First-principles data

When GaCo₅Mn₆ in Cm is calculated with r2SCAN meta-GGA, the net magnetic moment is 18.02 μB/formula unit.
We ran r2SCAN meta-GGA on MoS2-type ReN2 in P63/mmc and found that its net magnetic moment is 0.00 μB/formula unit.
We ran r2SCAN+rVV10 on ScLaGe in I4/mmm and found that its net magnetic moment is 1.01 μB/formula unit.
We ran DFT (PBE) on NdHo2O4I in Cmcm (remark: 4f moments left out) and found that its net magnetic moment is 0.00 μB/formula unit.